First-principles data

AM05 predicts that rhodium germanide (RhGe) [#62] has a conventional cell volume of 117.7 Å³, a number of formula units Z of 4 and a volume per atom of 14.71 Å³.